cubic perovskite SrNbO₃ (No. 221); MS0; volume of the conventional unit cell: 65.94 Å³; number of formula units Z: 1
ScGaAl₂O₆ (No. 146); DFT (PBEsol); unit-cell volume (hexagonal axes, Z = 3): 284.3 Å³